First-principles data

We ran LDA on In3AlAs4 (P3m1) (-0.75% biaxial strain in the (0001) plane) and found that its V/N is 25.9 Å³ per atom. We ran r²SCAN on La₆NiGe₂ (No. 189) and found that its electron occupation of the 5d subshell per lanthanum atom is 2.3, its occupied La 5d band centre relative to EF is -1.54 eV, its electron occupation of the 4f subshell per lanthanum atom is 0.2, its occupied La 4f band centre relative to EF is -1.22 eV, its electron occupation of the 3d subshell per nickel atom is 8.8 and its occupied Ni 3d band centre relative to EF is -1.97 eV. When Cs₂OsCl₆ (No. 139) is calculated with r2SCAN+rVV10, the mh (∥ ab) is 14 m₀ and the hole effective mass along [001] is 6.1 m₀. When GePb₂Si₂C₄Sn (No. 1) (under uniaxial strain of +0.5% in the [001] direction) is calculated with HSE, the calculated energy band gap is 1.14 eV. When Al (Ia-3) is calculated with r²SCAN (remark: without LO-TO splitting), the highest Γ-point phonon frequency is 360 cm^-1. We ran r²SCAN on Sc₅Ni₂Al₄ (No. 55) and found that its ρλ figure of merit along the worst transport axis is 46.8 ×10⁻¹⁶ Ω m². We ran r2SCAN+rVV10 on the (201̄) face of CsEuYF₇ (No. 8) and found that its surface energy per unit area is 0.52 J/m2. We ran r²SCAN on Sc₆GeTe₃S₂ (No. 12) and found that its unscreened Drude plasma energy is 3.31 eV, its smallest eigenvalue of the unscreened plasma frequency tensor is 2.11 eV, its lowest volume plasmon energy Ep is 17.57 eV, its solar absorptivity of the opaque material is 57 %, its visible light transmittance of a 10 nm film is 43 % and its bandwidth of hyperbolic dispersion is 0.47 eV. We ran r2SCAN+U on FeSc₂SnO₆ (No. 1) and found that its Fe RMS displacement per axis at 0 K is 0.043 Å, its Sc RMS displacement per axis at 0 K is 0.041 Å, its Sn RMS displacement per axis at 0 K is 0.031 Å and its O RMS displacement per axis at 0 K is 0.054 Å. We ran r²SCAN on LaZrIn₂ (No. 123) and found that its plasma frequency ωp is 4.20 eV, its Fermi-surface rms average of vF is 4.77 ×10⁵ m/s, its ρλ is 14.7 ×10⁻¹⁶ Ω m², its lowest plasma frequency ωp is 3.09 eV, its largest principal plasma frequency is 4.66 eV and its ρλ along the most favorable axis is 12.2 ×10⁻¹⁶ Ω m². We ran r²SCAN on Cu as a dilute alloying solute in Y₃Rh (No. 62) (remark: it replaces Rh) and found that its solution energy at the solubility limit is 0.06 eV and its volume change of the host lattice is 1.6 Å³ per solute atom. We ran optPBE-vdW on MgPtCuPb (No. 216) and found that its V/N is 18.6 Å³ per atom. We ran r2SCAN+U on Ba₃FeO₅ (No. 62) and found that its convex hull distance ΔE_hull is 22 meV/atom and its density is 5.75 g cm⁻³. We ran r2SCAN+rVV10 on Ti₇OsS₂₄ (No. 8) and found that its E_form is -1.01 eV atom⁻¹. We ran HSE on the K vacancy (V_K) in K₄SnO₄ (No. 2) (lattice site 2i, frac. coords [0.26, 0.91, 0.33]) (remark: further charges may be stable) and found that its (-1/0) level relative to the valence band maximum is 0.77 eV and its (-1/0) level's depth below the conduction band minimum is 3.24 eV. When Ca₃Mn₂Ir₂O₁₂ (No. 1) is calculated with r2SCAN+U, the average Bader charge of Ca is 1.60 e, the average Bader charge of Mn is 1.96 e, the average Bader charge of Ir is 2.13 e and the average Bader charge of O is -1.08 e. When CaRh₂PdB (No. 123) is calculated with r²SCAN, the colour parameter L* is 80, the CIE 1976 a* coordinate is 1, the b* is -3 and the CIE 1976 a,b chroma is 3. We ran r²SCAN on Sc₂VRu₅Si₂ (No. 127) and found that its spectral reflectance R(λ) at 450 nm is 55 %, its spectral reflectance R(λ) at 550 nm is 55 %, its spectral reflectance R(λ) at 633 nm is 56 % and its spectral reflectance R(λ) at 650 nm is 56 %. We ran HSE on Ca₂CrO₄ (No. 5) and found that its calculated energy band gap is 2.32 eV. We ran GGA-PBEsol on Ca₅Se₄Te (No. 87) (-3% biaxial (001) strain at constant perpendicular cell length) and found that its E_strain is 21.62 meV/atom and its avg. in-plane stress (+ = tension) is -4.755 GPa. We ran r2SCAN+rVV10 on Cs2KSnSb2 (Ibam) and found that its E_form is -0.52 eV atom⁻¹. We ran r2SCAN+rVV10 on CuIn₅Se₈ (No. 111) (temp. 300 K) and found that its cutoff frequency for 50% of the phonon heat transport in 100 nm grains is 37 cm^-1 and its cutoff frequency for 90% of the phonon heat transport in 100 nm grains is 68 cm^-1. We ran PET-MAD-S 1.6 (machine-learned potential) on In₂Al₄As₅P (No. 156) and found that its E_form is -0.52 eV atom⁻¹. We ran r2SCAN with HSE06 band edges on Mg on Cd's site in Mg2HgCdS4 (I-42m) (in the growth that favours it most) (remark: further charges may be stable) and found that its formation energy (charge +2, Fermi level at VBM) is -0.08 eV and its formation energy (charge 0, Fermi level at VBM) is 0.02 eV. When CaLa₄Sb₅ (No. 71) is calculated with r2SCAN+rVV10, the optical absorption per unit volume of a small spherical particle in water between 400 and 700 nm is 12 μm²/μm³ and the optical absorption per unit volume of a small spherical particle in water between 700 and 1350 nm is 8.7 μm²/μm³. When CsAgIn₂Br₈ (No. 147) is calculated with r2SCAN+rVV10, the closest In–Br contact distance is 2.52 Å, the closest Ag–Br contact distance is 2.83 Å and the closest Cs–Br contact distance is 3.95 Å. We ran r²SCAN on B4P2AsSb (Amm2) (at 10 GPa) and found that its V/N is 12.8 Å³ per atom. We ran HSE on CuCrTe4 (C2/m) and found that its calculated energy band gap is 0.00 eV. When AlAs0.125Sb0.875/CdSe on GaAs0.25Sb0.75(110) is calculated with HSE06 + spin-orbit coupling, the valence band discontinuity ΔEv (positive if higher in AlAs₀.₁₂₅Sb₀.₈₇₅) is 1.189 eV, the calculated band gap Eg of AlAs₀.₁₂₅Sb₀.₈₇₅ is 1.217 eV and the calculated band gap Eg of CdSe is 1.356 eV. We ran r2SCAN+U+rVV10 on CsPbCo2Br8 (R-3) and found that its EFG Vzz (Co) is 0.60 ×10²¹ V/m², its (Vxx − Vyy)/Vzz at the Co site is 0.00, its magnitude of CQ(Co) is 6.12 MHz and its highest nuclear quadrupole resonance frequency of cobalt is 1.31 MHz. We ran r²SCAN on EuZnH₄ (No. 62) and found that its magnitude of CQ(Zn) is 9.33 MHz and its highest nuclear quadrupole resonance frequency of zinc is 2.78 MHz. We ran r²SCAN on SrCaSi (No. 129) and found that its EFG Vzz (Sr) is 1.05 ×10²¹ V/m², its (Vxx − Vyy)/Vzz at the Sr site is 0.00, its magnitude of CQ(Sr) is 7.77 MHz, its highest nuclear quadrupole resonance frequency of strontium is 1.29 MHz, its EFG Vzz (Ca) is 0.34 ×10²¹ V/m² and its (Vxx − Vyy)/Vzz at the Ca site is 0.00.